## Y8P3NTe4 in R-3m, no. 166
DFT-r2SCAN results
avg. Im ε_inter for λ from 800 to 2500 nm: 6.3

## BaCuSb3 in Cmcm
r2SCAN+rVV10 results
small-sphere absorption in water over the 400–700 nm range: 14 μm²/μm³
small-sphere absorption in water over the 700–1350 nm range: 4.4 μm²/μm³

## Pb3SSe2 in P-3m1, no. 164, (0001) plane strained biaxially by +0.75%
PBEsol0 results
calculated Eg: 1.1 eV

## AcPa2O6 in P-3m1
DFT-r2SCAN results
m(Pa): 0.39 Bohr magnetons

## zinc-blende AlN, Cr_Al defect, 1 out of 27
DFT-PBEsol results
total spin magnetic moment of the cell: 3 Bohr magnetons
maximum spin magnetic moment on a single atom: 2.384 Bohr magnetons

## W6CoPtNi4 in Amm2, on the lattice of Fe6CoPtNi4
DFT-HSE06 results
DOS within ~0.4 eV of EF: 0.439 states/eV per atom

## Hf2N2S in P-3m1, no. 164, O_N defect
r2SCAN with HSE06 band edges results
remark: further charges may be stable
charge-state transition level (+1/0) referenced to the VBM: 1.75 eV
charge-state transition level (+1/0) under the CBM: 0.01 eV

## PSF3 in Pmn21, no. 31
HSE06+BSE results
binding energy Eb of the lowest-energy direct exciton: 2.530 eV
lowest dipole-allowed exciton energy: 3.776 eV
n_BSE(589 nm): 1.593

## θ-Al2O3, temperature: 300
Boltzmann equation in r2SCAN results
r²SCAN-calculated mean κph at room temperature: 37.9 W/mK
lowest directional κL at room temperature (r2SCAN, phonon BTE): 28.23 W/mK
ratio of largest to smallest principal lattice thermal conductivity at room temperature from the phonon Boltzmann equation at the r²SCAN level: 1.76
mean relative phonon linewidth at room temperature (BTE, r2SCAN): 0.71 %
wave-like tunneling fraction of the lattice thermal conductivity at room temperature from the Boltzmann transport equation with r2SCAN: 1.16 %
lab value: Al2O3 (phase not stated): thermal conductivity 40 W/(m K) (273.2 K, typical value)

## TaMnFeGe in F-43m, no. 216
r2SCAN + spin-orbit coupling results
remark: The undoped crystal's own electrons and holes change the coefficient by 10 μV/K or more up to 10¹⁸ per cm³ at 600 K and up to 10¹⁹ at 900 K, and the second set's often at heavier doping and lower temperature too. Those values hang on the gap, and on giving electrons and holes the same relaxation time. HSE06 gives these bands a gap of 1.21 eV
Seebeck coefficient α at room temperature without doping: -95 μV/K
Seebeck coefficient α at 600 K without doping: 192 μV/K
Seebeck coefficient α at 900 K without doping: 198 μV/K

## In6SbPTe4 in C2/m, no. 12
SevenNet-l3i5 (machine-learned potential) results
minimum optical phonon frequency ω_min at the Γ point (imaginary modes negative): 29.77 1/cm

## NaPdNpSe3 in P21/m, no. 11
r2SCAN+rVV10 results
minimum Pd–Se interatomic distance: 2.45 Å
minimum Np–Se interatomic distance: 2.80 Å
minimum Na–Se interatomic distance: 3.06 Å

## Cu(C4H4N2)(SCN) in P21, no. 4, hole-type charge carriers
r2SCAN + spin-orbit coupling results
absolute Seebeck coefficient S(T = 300 K) at doping level N = 1e+18 cm⁻³: 682 μV/K
absolute Seebeck coefficient S(T = 300 K) at doping level N = 1e+19 cm⁻³: 484 μV/K
absolute Seebeck coefficient S(T = 300 K) at doping level N = 1e+20 cm⁻³: 288 μV/K
absolute Seebeck coefficient S(T = 300 K) at doping level N = 1e+21 cm⁻³: 105 μV/K

## SrCaF5 in P4/mmm, no. 123
DFT-r2SCAN results
average volume per atom: 13 Å3/atom

## CdSe–ZnCdTe (Zn fraction 0.75) heterointerface on GaSb(001)
HSE06 + spin-orbit coupling results
conduction band step from CdSe to Zn0.75Cd0.25Te: 1.159 eV
valence band step from Zn0.75Cd0.25Te to CdSe: -0.822 eV
calculated band gap of CdSe: 1.388 eV
calculated band gap of Zn0.75Cd0.25Te: 1.725 eV

## LaRhSn in P-62m
PBEsol + spin-orbit coupling results
relative increase in electrical resistivity with temperature at room temperature: 0.35 % per K
77 K resistivity: 21 μΩ cm
300 K resistivity of a 8 nm line along the most conductive of the three axes: 100 μΩ cm
current-weighted MFP at room temperature: 2.6 nm
Drude momentum relaxation time at room temperature: 6.9 fs
electronic thermal conductivity from the Wiedemann–Franz law at room temperature: 7.0 W/mK